Simulation summary

Crystal & Space group & System & Method & Remark & Result \\
\hline
SrPtAuZn & R3m & in the unit cell of SrPtCuZn & HISS+SOC & doubtful & mean Fermi velocity 7.823 10⁵ m/s \\
hcp Rh & P63/mmc & - & HSE06 hybrid DFT & doubtful & mean Fermi velocity 4.741 10⁵ m/s \\
ScMgAu2 & P4/mmm & - & HSE06 hybrid DFT & doubtful & mean Fermi velocity 8.061 10⁵ m/s \\
CaLuGaSi & Amm2 & in the unit cell of CaLaGaSi & vdW-DF & doubtful & mean Fermi velocity 3.034 10⁵ m/s \\
PdAuSn & I4mm & - & OFR2 & doubtful & mean Fermi velocity 9.354 10⁵ m/s \\
CaZn & Cmcm & [100]–[010] shear strain: +3.6% & DFT-LDA & doubtful & mean Fermi velocity 4.434 10⁵ m/s \\
TiCoPtAl & I-4m2 & - & SCAN & - & mean Fermi velocity 2.957 10⁵ m/s \\
Mo2NiCo & P4/mmm & on the lattice of Mo2RhCo & WC & doubtful & mean Fermi velocity 3.278 10⁵ m/s \\
BaSrPtZn & R3m & - & r2SCAN meta-GGA & doubtful & mean Fermi velocity 3.404 10⁵ m/s \\
AgAuIn2 & Amm2 & - & rev-vdW-DF2 & doubtful & mean Fermi velocity 11.10 10⁵ m/s \\
SrLiSn & P-6m2 & - & r2SCAN meta-GGA & doubtful & mean Fermi velocity 7.588 10⁵ m/s \\
La2Au & P-3m1 & in the unit cell of La2Ir & SOGGA & doubtful & mean Fermi velocity 2.166 10⁵ m/s; Drude plasma energy (in the basal plane) 3.212 eV; resistivity times mean free path, ρλ (mean over directions) 14.97 10⁻¹⁶ Ω m² \\
Mn3Ru & Pm-3m & - & MN12-SX & doubtful & mean Fermi velocity 7.460 10⁵ m/s \\